Simulation summary

At the r2SCAN+U level, axinite-(Fe) (Al<sub>2</sub>FeCa<sub>2</sub>HSi<sub>4</sub>BO<sub>16</sub>) shows an E<sub>form</sub> of -3.02 eV atom⁻¹.

According to r2SCAN+U, MnCaAs<sub>2</sub>O<sub>7</sub> (P2<sub>1</sub>/c) has a V<sub>zz</sub> at the Ca nucleus of 3.33 ×10²¹ V/m², an EFG asymmetry parameter η at the Ca site of 0.33, a magnitude of C<sub>Q</sub>(Ca) of 3.28 MHz, a highest NQR transition frequency for Ca of 0.695 MHz, a V<sub>zz</sub> at the Mn nucleus of 6.63 ×10²¹ V/m² and an EFG asymmetry parameter η at the Mn site of 0.11.

According to r2SCAN meta-GGA, GaCu<sub>2</sub>Mg<sub>3</sub>Ca<sub>2</sub> (Cm) has a Ca 3d PDOS at E<sub>F</sub> (states/eV/Ca atom) of 0.36, a Cu 3d PDOS at E<sub>F</sub> (states/eV/Cu atom) of 0.053, a Ga 4s PDOS at E<sub>F</sub> (states/eV/Ga atom) of 0.033 and a Ga 4p PDOS at E<sub>F</sub> (states/eV/Ga atom) of 0.58.

According to GAM, the MnTlAsI<sub>6</sub>(11-20) surface (P312) (film 14.6 angstroms in thickness) has a net magnetic moment μ of 0.56 Bohr magnetons per atom.